Simulation summary

## orthorhombic Sb4Se3 (Pnma)
rVV10 results
electron effective mass m*: 0.28 m0